Computed values

crystal & space group & functional & harmonic vibrational heat capacity at T = 298 K using a machine-learning force field (MLFF) [J/(mol K)] \\
\hline
Cu$_3$GdO$_3$ & P2/c & PET-OMat, harmonic, at constant volume, on a structure that the potential relaxed and DFT didn't & 147.0 \\
BiCuNi2O6 & Pnnm & PET-OMat, harmonic, at constant volume, on a structure that the potential relaxed and DFT didn't & 198 \\
lithium metavanadate (LiVO$_3$) & R3c & a learned potential, harmonic, at constant volume, without any electrons' part, on a structure that the potential relaxed and DFT didn't & 89.5 \\
SnZnF$_4$ & Cmc2$_1$ & a learned potential, harmonic, at constant volume, without any electrons' part, on a structure that the potential relaxed and DFT didn't & 132.6 \\
Sc2MoO6 & P321 & a learned potential, harmonic, at constant volume, without any electrons' part, on a structure that the potential relaxed and DFT didn't & 165.6 \\
Hf2GeN4 & I-42d & PET-MAD, harmonic, at constant volume, on a structure that the potential relaxed and DFT didn't & 125.3 \\
MgSb2Se4 & R-3m & a learned potential, harmonic, at constant volume, without any electrons' part, on a structure that the potential relaxed and DFT didn't & 168.7 \\
Ru$_3$ScGe & Pnma & PET-MAD, harmonic, at constant volume, on a structure that the potential relaxed and DFT didn't & 116.5 \\
TiGaSc$_2$O$_6$ & R$\bar{3}$ & PET-MAD, harmonic, at constant volume, on a structure that the potential relaxed and DFT didn't & 189 \\
MgSi$_3$ & P2$_1$/m & PET-MAD, harmonic, at constant volume, on a structure that the potential relaxed and DFT didn't & 83.2 \\
Ir3Cu5 & P4132 & PET-MAD, harmonic, at constant volume, on a structure that the potential relaxed and DFT didn't & 189.6 \\
Ir$_2$Ni$_2$S$_5$ & I$\bar{4}$ & PET-OMat, harmonic, at constant volume, on a structure that the potential relaxed and DFT didn't & 198.9 \\